First-principles data

We ran r2SCAN+D3(BJ) on 1T-PtTe2 and found that its conventional cell volume (Z = 1) is 74.40 Å³ and its volume per atom is 24.80 Å³.